Simulation summary

According to DFT (r2SCAN), SiCl3 (space group C2/m, monoclinic) has an rms displacement of Si along one axis at 0 K of 5.8 pm, an rms displacement of Si along one axis at 300 K of 17.3 pm, an rms displacement of Cl along one axis at 0 K of 7.6 pm and an rms displacement of Cl along one axis at 300 K of 22.7 pm.
At the DFT-PBEsol level, FeAs2 (space group I4/mcm, tetragonal) shows a lowest q = 0 optical phonon frequency ν_opt (minus sign if imaginary) of 121.9 cm⁻¹.